DFT results

Hg0.733Ti0.267Se in F-43m, #216, chemically disordered alloy / r2SCAN+rVV10 (remark: The cell didn't keep the structure that is given, since its atoms moved up to 1.5 Å from their sites, so its values are those of a distorted form) / average Hg–Se bond length 2.73 Å / average Ti–Se bond length 2.52 Å
SrHf0.75Sn0.25O3 in I4/mcm, random alloy / DFT (r2SCAN) (remark: The cell didn't keep the structure that is given, since the atoms of one kind of site moved 0.32 Å together, so its values are those of a distorted form) / average Hf–O bond length 2.08 Å / average Sn–O bond length 2.06 Å